Ga4Sb3As [Pmm2] / LDA / unit cell volume (8 atoms): 210.7 Å³
CuInSnTeSe3 [P1] / HSE06 / unit cell volume: 199.9 Å³ / number of formula units Z: 1 / volume per atom: 28.55 Å³